## SrIrAl4Si2 (P4/mmm)
DFT (r2SCAN) results
volume of the unit cell (8 atoms): 147.9 Å³

## CrSi (P213)
PET-OMat-S (machine-learned potential) results
unit cell volume (Z = 4): 96.59 Å³
volume per atom: 12.07 Å³